Calculated properties

Calculations on BrIO8Rb2 (I-4m2) with PBEsol yield an electron effective mass m* of 0.70 m_e.
Calculations on Al6Co5 (Immm) (+0.8% uniaxial deformation along [100]) with r2SCAN yield an a-axis lattice constant of 4.034 Å, a lattice constant b of 5.553 Å, a unit-cell parameter c of 11.97 Å, a calculated density of 5.654 g cm⁻³, a ⟨dNN⟩ of 2.426 Å and a shortest bond length from Al to its first coordination sphere of 2.422 Å.
Calculations on Ag3NaSe4Zr (P-43m) with optB88-vdW (remark: doubtful: it includes the strain energy of another functional's geometry) yield a formation enthalpy of -0.69 eV/atom.
Calculations on potassium beryllium fluoroborate (R32) (calculated at 300 K) with r2SCAN yield a median heat-carrier speed in the least thermally conductive direction of 1.7 km/s and a median lifetime of heat-carrying phonons along the direction of lowest thermal conductivity of 2.0 ps.
Calculations on P63/mmc Ti3AlC2(0001) on Pna21 MgGeN2(120) with r²SCAN+rVV10 yield a minimum atom–atom distance between film and substrate of 1.94 Å and an interface dipole Δ of 1.32 eV.
With r²SCAN+rVV10, we obtain for As2ClIPb4S6 (Pmn2_1) a formation enthalpy of -0.60 eV/atom.
With r2SCAN, we obtain for MnRu6Si5 (Cmmm) a ⟨V_Bader⟩(Mn) of 9.1 Å³, a ⟨V_Bader⟩(Ru) of 15.3 Å³ and a ⟨V_Bader⟩(Si) of 9.8 Å³.
With r²SCAN+U and HSE06, we obtain for MnAlF5 (Cmcm) a static εr of 7.3.
Calculations on CuGd3O6 (P-1) with r²SCAN+U yield a calculated density of 7.84 g cm⁻³ and an energy relative to competing phases of 27 meV per atom.
With r2SCAN, we obtain for Fr2RbHg2F7 (I4/mmm) a ⟨V_Bader⟩(Fr) of 39.5 Å³, a ⟨V_Bader⟩(Rb) of 26.7 Å³, a ⟨V_Bader⟩(Hg) of 17.4 Å³ and a ⟨V_Bader⟩(F) of 15.9 Å³.
With r2SCAN, we obtain for Cu2S2Sr (I4/mmm) a single-crystal elastic constant C11 of 152 GPa, a single-crystal elastic constant C12 of 27.2 GPa, a single-crystal elastic constant C13 of 50.1 GPa, a single-crystal elastic constant C33 of 135 GPa, a single-crystal elastic constant C44 of 17.5 GPa and a single-crystal elastic constant C66 of 22.0 GPa.
Calculations on PtAg3 (Pm-3m) with r2SCAN yield a maximum phonon energy of 23 meV.
With r2SCAN, we obtain for CoMn5S8 (F-43m) a magnetic moment on the cobalt atom of -2.25 μ_B.
With r2SCAN, we obtain for CuMoPd2 (P4/mmm) a formation enthalpy of -0.07 eV/atom.
Calculations on CaZn2TeO6 (R3) (at 300 K) with r2SCAN yield a lattice thermal conductivity (κl) along [100] of 2.2 W/mK, a lattice thermal conductivity along the b axis of 2.2 W/mK and a lattice part of the thermal conductivity along c of 1.7 W/mK.
With r2SCAN, we obtain for Ti3Ta2Nb2 (C2/m) a real relative permittivity (n² − k²) at 633 nm of -4.3 and an imaginary permittivity ε″ at 633 nm of 12.
With r2SCAN, we obtain for KPdPuS3 (Cmcm) an energy above the convex hull of 80 meV per atom, a cohesive energy of 4.25 eV/atom, a calculated density of 5.57 g cm⁻³ and a heat of formation with spin-orbit effects included of -1.415 eV/atom.
Calculations on AuGe4La2Pd3 (P-4m2) with r2SCAN yield a DOS(EF) of 0.42 per eV per atom.
Calculations on Bi2Pt3S2 (I2_13) with r²SCAN+SOC (remark: The undoped crystal's own electrons and holes change the coefficient by 10 μV/K or more up to 10²¹ per cm³ at 300 K, up to 10²¹ at 600 K and up to 10²¹ at 900 K, and the second set's often at heavier doping and lower temperature too. Those values, of which some even have their sign reversed, hang on the overlap, and on giving electrons and holes the same relaxation time. r2SCAN can close a real gap) yield a S_undoped(300 K) of -11 μV/K, a S_undoped(600 K) of -14 μV/K and a S_undoped(900 K) of -13 μV/K.
Calculations on Ga5Ir2Y (Immm) with r2SCAN yield a formation enthalpy of -0.58 eV/atom.
With r2SCAN, we obtain for Ga5Sn4 (I4/mmm) a 5p orbital population per Sn atom (occupied states) of 2.2 and a DOS-weighted average of E − EF over occupied Sn 5p states of -3.53 eV.
With r²SCAN+rVV10 with HSE06 band edges, we obtain for the anti-bixbyite Mg3P2(110)/tetragonal CuInSe2(110) heterointerface a VBM of Mg3P2 relative to CuInSe2 of -0.540 eV and a CBM of Mg3P2 relative to CuInSe2 of 0.950 eV.
With r2SCAN, we obtain for Be(B)–Be(B) in h-boron nitride a donor level (0/+) above Ev of -0.21 eV, an acceptor level (-/0) above Ev of 0.61 eV and a double acceptor level (2-/-) above Ev of 1.87 eV.
With r2SCAN, we obtain for Ba6O12Ru2Zn (C2/m) (calculated at 300 K) a lattice thermal conductivity of 3.7 W/mK, a kL (no isotope scattering) of 3.7 W/mK, a phonon thermal conductivity κph in grains of size 100 nm of 2.5 W/mK, a phonon thermal diffusivity of 1.7 mm²/s, a constant-volume volumetric heat capacity ρc_v of 2.25 MJ/(m³ K) and an anharmonic phonon linewidth as a percentage of phonon frequency (weighted by heat capacity) of 2.3.